Simulation summary

When Bi4TeSeS in P21/m is calculated with GFN1-xTB (tight binding) (remark: doubtful: it relaxed to a cell whose proportions differ from the given one's by over 8%), the unit cell volume is 388.5 Å³ and the number of atoms in the cell is 14.
When orthorhombic MgCd2ZnTe4 in Pmm2 is calculated with r2SCAN+D3(BJ), the unit cell volume (8 atoms) is 260.2 Å³ and the volume per atom is 32.53 Å³.
When monoclinic InSb2S4Cl in C2/m is calculated with DFT-HSE06, the unit cell volume is 813.4 Å³ and the number of formula units Z is 4.
When monoclinic CaNb2O3(PO4)2 in C2/c is calculated with DFT-r2SCAN, the unit cell volume (Z = 4) is 843.5 Å³.
When rhombohedral SnGeSi6 in R3m is calculated with DFT-r2SCAN, the unit cell volume (hexagonal axes) is 527.9 Å³ and the number of atoms in the cell is 24.
We ran PET-OMAD-S (machine-learned potential) on orthorhombic Tl2SBr3Cl3 in Fmm2 and found that its unit cell volume is 953.7 Å³ and its number of atoms in the cell is 36.
We ran DFT-PBEsol on orthorhombic HfTi2Ga4 in Immm and found that its unit cell volume is 225.5 Å³ and its number of atoms in the cell is 14.
We ran DFT-r2SCAN on monoclinic Zn2AuO3 in C2/m and found that its unit cell volume (Z = 4) is 303.1 Å³.
When rhombohedral Ca3MoO6 in R-3 is calculated with DFT-PBEsol, the unit cell volume (hexagonal axes, 60 atoms) is 819.5 Å³.
We ran PET-OMat-S (machine-learned potential) on Fe2CoCu in Pmmm and found that its unit cell volume is 45.72 Å³, its number of formula units Z is 1 and its volume per atom is 11.43 Å³.
We ran EAM (force field) on rhombohedral Fe5Co2Ni in R3m and found that its unit cell volume (hexagonal axes, 24 atoms) is 276.3 Å³.
When cubic Lu7AlC2 in Fm-3m is calculated with DFT-r2SCAN, the unit cell volume is 894.8 Å³ and the number of formula units Z is 4.